Calculated properties

Al2ScB4 (Immm, #71) by PBEsol -> unit cell volume (14 atoms) 136.2 Å³
Y3PtNi2 (P4/mmm) by optPBE-vdW -> unit-cell volume 121.3 Å³, number of atoms in the cell 6, volume per atom 20.22 Å³
BaSrP2O7 (P21) by r2SCAN+rVV10 -> cell volume V (Z = 2) 337.7 Å³
BaFeNiAs2 (I-4m2) by r²SCAN -> cell volume 205.9 Å³, number of atoms in the cell 10, volume per atom 20.59 Å³
RhIr (Pmm2, #25) by PET-OMat-S (machine-learned potential) -> unit cell volume (Z = 3) 85.51 Å³
Ti2CaO4 (Cmcm, #63) by PBEsol -> volume of the conventional unit cell (Z = 4) 293.8 Å³
K4H4TeSSe2 (Cm, #8) by PBEsol -> volume of the conventional unit cell (24 atoms) 611.5 Å³
CuLi2AgS2 (P-6m2, #187) by LDA -> unit cell volume (6 atoms) 90.53 Å³
Ta2Ti2HfN5 (R-3m, #166) by PBEsol -> cell volume (hexagonal axes) 305.8 Å³, number of atoms in the cell 30
Ga27Cs8As19 (R3, #146) by r2SCAN+rVV10 -> unit-cell volume (hexagonal axes, Z = 3) 3873 Å³
cubic TiCaO3 by MACE-MPA-0+D3(BJ) (machine-learned potential) -> cell volume 57.67 Å³, number of formula units Z 1
VScSi (Pnma, #62) by PBE -> conventional cell volume (Z = 4) 198.7 Å³, volume per atom 16.56 Å³